Calculated properties

rhombohedral Zr2V3Ni [No. 166] by r2SCAN → energy of formation -0.1 eV/atom
orthorhombic BaCu2P4 (001) surface [No. 70], half a plane of Ba termination above 2 P by r2SCAN → work function 3.1 eV
orthorhombic WMoIrPt [No. 47] by PET-OMat-S (machine-learned potential) → energy of formation -0.3 eV/atom
orthorhombic Nb12PdAl3 [No. 47] by r2SCAN → unscreened plasma energy of free electrons 2.88 eV, least unscreened plasma energy over polarisations 2.47 eV, lowest plasmon 19.17 eV, plasmonic quality −ε1/ε2 at 633 nm 0.27, sunlight absorbed by an opaque piece 34 %, daylight through a 10 nm film 17 %
Rb3CePa2O9 [P-3m1] by r2SCAN → calculated band gap 0.0 eV
zinc-blende ZnPo by HSE06+D3 → calculated least direct gap 0.62 eV, density 7.50 g/cm³, energy above competing phases -255 meV/atom; vs observed: density 7.2 g/cm³ (sphalerite)
monoclinic Na2Ag2HfTe4 [No. 12] by r²SCAN+rVV10 → sunlight absorbed by an opaque piece 66 %, daylight through a 10 nm film 39 %, width of hyperbolic range 0.00 eV, mean interband ε2 from 800 to 2500 nm 2.4
RbMnAs2O7 [P-1] by r²SCAN+U → mean electron mass 1.40 m_e
orthorhombic KPt5Ge2 [No. 71] by r2SCAN → quadrupole coupling size (Ge) 44.8 MHz, highest NQR line (Ge) 7.35 MHz
monoclinic ordered Rb0.5Na1.5TlI3 [No. 12] by r²SCAN+rVV10 → nearest neighbours (Na–I) 3.19 Å, nearest neighbours (Tl–I) 3.46 Å, nearest neighbours (Rb–I) 3.55 Å
rhombohedral BaCdO2 [No. 166] by HSE06 → calculated band gap 2.9 eV
orthorhombic HfTi2C [No. 65] by r2SCAN → volume 16 Å³/atom
rhombohedral Ti3Al25 (0001) surface [No. 166] by r2SCAN → surface energy 0.9 J/m2
Bi2Ti4O11 [C2/c], neutral O vacancy, site 8f at 0.18 0.26 0.72, O-rich by r2SCAN → unrelaxed formation energy 4.27 eV, change of net moment 0.0 μB
HfZrFeSi2 [C2/m] by r2SCAN → elastic constant (C44) 115 GPa, elastic constant (C55) 102 GPa, elastic constant (C66) 118 GPa, elastic constant (C15) -11.0 GPa, elastic constant (C25) 8.5 GPa, elastic constant (C35) 7.6 GPa
hexagonal Sm2Fe12P7 [No. 174], neutral V_P, site 1e at 2/3 1/3 0, P-rich by r2SCAN → defect formation energy 2.1 eV
triclinic C12H8ClNO2S2 [No. 2] by r²SCAN+rVV10 → electron density of states mass 9.4 m_e, effective density of conduction states at 300 K 7.3e+20 per cm³, distance to the next conduction band 0.02 eV, hole mass 9.2 m_e, hole density of states mass 8.4 m_e, effective density of valence states at 300 K 6.1e+20 per cm³
InGa2AlO6 [R-3], +1.5% biaxial strain in the (0001) plane, other dimensions held by r²SCAN+D3(BJ)-ATM → lowest optical phonon at the zone centre (negative if imaginary) 115.8 cm⁻¹, mean electronic relative permittivity 3.793, long-wavelength refractive index (mean over directions) 1.948, birefringence (extraordinary less ordinary index) -0.170
rhombohedral Pu(NO2)3 [No. 160] by r2SCAN → energy above hull 254 meV/atom, cohesive energy 4.39 eV/atom, density 5.06 g/cm³, formation energy with spin-orbit coupling -0.916 eV/atom
orthorhombic neodymium diantimonide (NdSb2) [No. 64] by r²SCAN+rVV10 → density 7.34 g/cm³, energy above competing phases 2 meV/atom, states at Fermi level 0.25 per eV per atom
tetragonal Ni2MnFe [No. 123] by PBEsol+DMFT → calculated band gap 0.0 eV
monoclinic GaAl2As3 [No. 9] by r²SCAN shifted to the HSE06 gap → calculated onset above band gap 0.32 eV, onset of direct absorption at 10 per μm 3.10 eV, direct absorption at 589 nm 0.00 per μm, efficiency of an ideal solar cell 0.5 μm thick by direct absorption 11.9 %
Sc2SnTe4 [C2/m] by r²SCAN with spin–orbit coupling (remark: The undoped crystal's own electrons and holes change the coefficient by 10 μV/K or more up to 10¹⁹ per cm³ at 300 K, up to 10²⁰ at 600 K and up to 10²⁰ at 900 K, and the second set's often at heavier doping and lower temperature too. Those values, of which some even have their sign reversed, hang on the gap, and on giving electrons and holes the same relaxation time. r2SCAN usually makes a gap too narrow. HSE06 gives these bands a gap of 0.27 eV) → undoped Seebeck coefficient with scattering by density of states (300 K) 8 μV/K, undoped Seebeck coefficient with scattering by density of states (600 K) 44 μV/K, undoped Seebeck coefficient with scattering by density of states (900 K) 56 μV/K
rhombohedral InSe(0001) on rhombohedral MoS2(0001) by r²SCAN+rVV10 with HSE06 band edges → valence offset (film less substrate) 0.0202 eV, conduction offset (film less substrate) -0.267 eV